Calculated properties

Within PBEsol, a Ta_Nb center (site 3 of 3) in C₈Nb₃Si₅ (P3m1) (16.7% Ta) is found to have a density of electronic states g(E) within roughly 0.4 eV on either side of the Fermi level of 0.345 states/eV per atom.